compound & space group & functional & result \\
\hline
TlFe(CO$_{3}$)(TeO$_{3}$) & P1 & r²SCAN+U+rVV10 & unit cell volume 153.0 Å³; number of atoms in the cell 10 \\
6H-SiC & P63mc & GFN1-xTB (tight binding) & unit cell volume (12 atoms) 135.4 Å³; volume per atom 11.29 Å³ \\
Y$_{8}$FeSb$_{3}$Te$_{4}$ & R$\bar{3}$m & PBEsol & unit cell volume (hexagonal axes) 1333 Å³; number of atoms in the cell 48; volume per atom 27.77 Å³ \\
hexagonal GaN & - & SCAN & unit cell volume (Z = 2) 45.59 Å³ \\
Ti2InP & P63/mmc & HSE06 & unit cell volume 142.6 Å³; number of atoms in the cell 8 \\
ordered Li$_{4}$Si$_{0.5}$Ge$_{0.5}$O$_{4}$ & Amm2 & PBEsol & unit cell volume (36 atoms) 345.3 Å³; volume per atom 9.591 Å³ \\
BaCO$_{3}$ & R32 & MACE-MPA-0 (machine-learned potential) & unit cell volume (hexagonal axes) 264.6 Å³; number of formula units Z 3 \\
Y$_{2}$SiC$_{2}$N$_{6}$ & C2/m & PET-OMat-S (machine-learned potential) & unit cell volume (22 atoms) 298.2 Å³; volume per atom 13.55 Å³ \\
CuGaSeTe & Cc & PBE & unit cell volume (16 atoms) 406.7 Å³ \\
AlBN$_{2}$ & C2/m & rVV10 & unit cell volume (Z = 4) 182.9 Å³; volume per atom 11.43 Å³ \\
WNF & P21/c & r²SCAN & unit cell volume (36 atoms) 454.7 Å³; volume per atom 12.63 Å³ \\
LiZnN & P4$_{2}$/mmc & PBE & unit cell volume (6 atoms) 60.89 Å³ \\
LuScNb$_{2}$O$_{8}$ & P2 & r²SCAN & unit cell volume 144.4 Å³; number of atoms in the cell 12; volume per atom 12.03 Å³ \\
MgSnN$_{2}$ & R3m & PET-MAD-S 1.6 (machine-learned potential) & unit cell volume (hexagonal axes) 169.3 Å³; number of atoms in the cell 12; volume per atom 14.11 Å³ \\
LaIrBH & P4/nmm & r²SCAN & unit cell volume 122.5 Å³; number of formula units Z 2 \\
Y$_{2}$BiO$_{2}$ & Amm2 & r²SCAN & unit cell volume (10 atoms) 213.7 Å³; volume per atom 21.37 Å³ \\
Fe4IrRhSi2 & P-4m2 & r²SCAN & unit cell volume (Z = 1) 96.75 Å³ \\
ordered Pd$_{2}$Si$_{0.25}$Ge$_{0.75}$ & P$\bar{6}$m2 & PBE & unit cell volume (12 atoms) 181.9 Å³ \\
Sc$_{3}$NbO & Pm$\bar{3}$m & r²SCAN & unit cell volume 86.70 Å³; number of formula units Z 1 \\
KSb$_{5}$S$_{8}$ & Pc & r²SCANh & unit cell volume (56 atoms) 1528 Å³ \\
NiRhPtAl & I$\bar{4}$m2 & r²SCAN & unit cell volume (Z = 2) 106.2 Å³ \\
LiK$_{2}$BiCl$_{6}$ & R3 & PBEsol & unit cell volume (hexagonal axes, Z = 3) 816.9 Å³ \\
CuNbO3 & C2/m & r²SCAN & unit cell volume 550.4 Å³; number of atoms in the cell 40 \\
C$_{20}$H$_{20}$MnN$_{2}$O$_{8}$ & P$\bar{1}$ & r²SCAN+rVV10 & unit cell volume 454.4 Å³; number of atoms in the cell 51; volume per atom 8.910 Å³ \\